Calculated properties

formula & space group & theory & result \\
\hline
Ir$_2$Sn$_3$Y$_3$ & Cmcm, orthorhombic & r2SCAN & electrons per atom (filled shells, Y 4d) 2.0; band centre from the Fermi level (filled shells, Y 4d) -2.26 eV; electrons per atom (filled shells, Ir 5d) 8.2; band centre from the Fermi level (filled shells, Ir 5d) -2.50 eV; electrons per atom (filled shells, Sn 5s) 1.3; band centre from the Fermi level (filled shells, Sn 5s) -7.90 eV \\
Cl$_3$HSn & P2$_1$/c, monoclinic & r²SCAN+rVV10 & electrons per atom (filled shells, Sn 5s) 1.9; band centre from the valence band top (filled shells, Sn 5s) -4.18 eV; electrons per atom (filled shells, Sn 5p) 1.4; electrons per atom (filled shells, H 1s) 0.4; band centre from the valence band top (filled shells, H 1s) -5.73 eV; electrons per atom (filled shells, Cl 3p) 5.4 \\
LaAu11Ga & C2/m & r2SCAN & electrons per atom (filled shells, La 5d) 2.0; band centre from the Fermi level (filled shells, La 5d) -3.45 eV; electrons per atom (filled shells, La 4f) 0.2; band centre from the Fermi level (filled shells, La 4f) -2.51 eV; electrons per atom (filled shells, Au 5d) 9.7; band centre from the Fermi level (filled shells, Au 5d) -4.56 eV \\
Ti3Rh6Al & P21/m & r2SCAN & electrons per atom (filled shells, Ti 3d) 2.7; band centre from the Fermi level (filled shells, Ti 3d) -2.67 eV; electrons per atom (filled shells, Rh 4d) 8.3; band centre from the Fermi level (filled shells, Rh 4d) -3.03 eV; electrons per atom (filled shells, Al 3p) 2.2; band centre from the Fermi level (filled shells, Al 3p) -3.88 eV \\
Ag$_2$Br$_8$NpPb & P$\bar{1}$, triclinic & r²SCAN+U & electrons per atom (filled shells, Ag 4d) 9.9; band centre from the valence band top (filled shells, Ag 4d) -2.19 eV; electrons per atom (filled shells, Pb 6s) 2.0; band centre from the valence band top (filled shells, Pb 6s) -7.08 eV; electrons per atom (filled shells, Pb 6p) 1.3; electrons per atom (filled shells, Np 6d) 2.2 \\
AcLaNa$_2$Te$_4$ & P2/m, monoclinic & r²SCAN+rVV10 & electrons per atom (filled shells, Te 5s) 1.7; band centre from the valence band top (filled shells, Te 5s) -9.69 eV; electrons per atom (filled shells, Te 5p) 4.8; band centre from the valence band top (filled shells, Te 5p) -1.30 eV \\
LaCmPo$_6$ & Amm2, orthorhombic & r²SCAN+rVV10 & electrons per atom (filled shells, Cm 5f) 7.1; band centre from the Fermi level (filled shells, Cm 5f) -3.68 eV; electrons per atom (filled shells, Po 6p) 4.2; band centre from the Fermi level (filled shells, Po 6p) -2.45 eV \\
Zr3NiRh2Ga3 & P-62m & r2SCAN & electrons per atom (filled shells, Zr 4d) 2.9; band centre from the Fermi level (filled shells, Zr 4d) -2.52 eV; electrons per atom (filled shells, Ni 3d) 8.8; band centre from the Fermi level (filled shells, Ni 3d) -2.08 eV; electrons per atom (filled shells, Rh 4d) 8.3; band centre from the Fermi level (filled shells, Rh 4d) -3.07 eV \\
Li3Pd & Fm-3m & r2SCAN & electrons per atom (filled shells, Pd 4d) 9.7; band centre from the Fermi level (filled shells, Pd 4d) -2.50 eV \\
NiPtV & Pmmn, orthorhombic & r2SCAN & electrons per atom (filled shells, V 3d) 3.9; band centre from the Fermi level (filled shells, V 3d) -2.25 eV; electrons per atom (filled shells, Ni 3d) 8.8; band centre from the Fermi level (filled shells, Ni 3d) -2.12 eV; electrons per atom (filled shells, Pt 5d) 8.9; band centre from the Fermi level (filled shells, Pt 5d) -4.13 eV \\
RbCl & Pm-3m & r²SCAN+rVV10 & electrons per atom (filled shells, Rb 4p) 6.0; band centre from the valence band top (filled shells, Rb 4p) -8.75 eV; electrons per atom (filled shells, Cl 3p) 5.8; band centre from the valence band top (filled shells, Cl 3p) -0.66 eV \\
CsF$_6$GeV & P1, triclinic & r²SCAN+U & electrons per atom (filled shells, Cs 5p) 6.0; band centre from the valence band top (filled shells, Cs 5p) -7.13 eV; electrons per atom (filled shells, Ge 4s) 1.7; band centre from the valence band top (filled shells, Ge 4s) -5.27 eV; electrons per atom (filled shells, Ge 4p) 0.9; band centre from the valence band top (filled shells, Ge 4p) -4.75 eV \\
N$_2$SeSnTi$_4$ & P$\bar{6}$m2, hexagonal & r2SCAN & electrons per atom (filled shells, N 2p) 4.2; band centre from the Fermi level (filled shells, N 2p) -5.59 eV; electrons per atom (filled shells, Se 4p) 4.5; band centre from the Fermi level (filled shells, Se 4p) -4.98 eV \\
O$_{12}$Ra$_4$Ru$_3$Zr & R$\bar{3}$m, rhombohedral & r2SCAN & electrons per atom (filled shells, Zr 4d) 1.9; band centre from the valence band top (filled shells, Zr 4d) -4.38 eV; electrons per atom (filled shells, Ru 4d) 6.0; band centre from the valence band top (filled shells, Ru 4d) -3.65 eV; electrons per atom (filled shells, O 2p) 5.0; band centre from the valence band top (filled shells, O 2p) -3.73 eV \\
La$_3$Si$_2$Zn$_2$ & C2/m, monoclinic & r2SCAN & electrons per atom (filled shells, La 5d) 2.4; band centre from the Fermi level (filled shells, La 5d) -1.85 eV; electrons per atom (filled shells, La 4f) 0.2; band centre from the Fermi level (filled shells, La 4f) -1.32 eV; electrons per atom (filled shells, Zn 3d) 9.9; band centre from the Fermi level (filled shells, Zn 3d) -7.28 eV \\
Ba$_3$O$_9$Sb$_2$Sr & P$\bar{3}$m1, trigonal & r2SCAN & electrons per atom (filled shells, Ba 5p) 5.9; band centre from the valence band top (filled shells, Ba 5p) -10.80 eV; electrons per atom (filled shells, Sb 5s) 0.7; band centre from the valence band top (filled shells, Sb 5s) -7.54 eV; electrons per atom (filled shells, Sb 5p) 1.1; band centre from the valence band top (filled shells, Sb 5p) -4.09 eV \\